Computed values

CaNpRb2Te4 (space group P2/m) / r²SCAN+rVV10 shifted to the HSE06 gap / computed onset energy in excess of the band gap Eg 0.33 eV / direct optical absorption onset E_onset at 10 μm⁻¹ 1.92 eV / optical absorption coefficient for vertical transitions at a wavelength of 589 nm 11 per μm / theoretical maximum power conversion efficiency of a 0.5 μm thick solar cell from direct absorption 22.4 %